Simulation summary

When Fe4Rh5Au [P4/mmm] is calculated with r2SCAN meta-GGA, the Fe spin moment magnitude (with SOC) is 3.43 μ_B and the total ms (with SOC) is 18.54 μB per formula unit.
We ran r²SCAN+rVV10 on Tl4Bi3MnS8 [R-3m] and found that its Mn spin moment magnitude (with SOC) is 4.27 μ_B and its total ms (with SOC) is 4.40 μB per formula unit.
When TaCoRuPt [Pmmm, no. 47] is calculated with r2SCAN meta-GGA, the Co spin moment magnitude (with SOC) is 1.58 μ_B.
We ran r2SCAN meta-GGA on MnPt2Au [P4/mmm] and found that its Mn spin moment magnitude (with SOC) is 4.17 μ_B and its total ms (with SOC) is 4.49 μB per formula unit.
We ran r²SCAN+U on YBi3Cr4O12 [Pm, no. 6] and found that its Cr spin moment magnitude (with SOC) is 2.39 μ_B.
We ran r²SCAN+U+rVV10 on Cs2NiAuO4 [Fdd2] and found that its Ni spin moment magnitude (with SOC) is 0.79 μ_B.
We ran r²SCAN+rVV10 on K3CeU2Te6 [C2/m] and found that its Ce spin moment magnitude (with SOC) is 1.07 μ_B and its U spin moment magnitude (with SOC) is 2.64 μ_B.
When EuAu5Ga [I-4m2, no. 119] is calculated with r2SCAN meta-GGA, the Eu spin moment magnitude (with SOC) is 6.71 μ_B and the total ms (with SOC) is 6.93 μB per formula unit.
When FeAl2SnO6 [P1, no. 1] is calculated with r²SCAN+U, the Fe spin moment magnitude (with SOC) is 3.40 μ_B.
We ran r2SCAN meta-GGA on Fe3Pt12Zn [P4/mmm, no. 123] and found that its Fe spin moment magnitude (with SOC) is 3.57 μ_B.
We ran r2SCAN meta-GGA on Mn4Ni4Pt5 [I4/m, no. 87] and found that its Mn spin moment magnitude (with SOC) is 3.87 μ_B and its Ni spin moment magnitude (with SOC) is 0.68 μ_B.
When Na3Sr2OsO6 [C2/m, no. 12] is calculated with r2SCAN meta-GGA, the Os spin moment magnitude (with SOC) is 1.39 μ_B.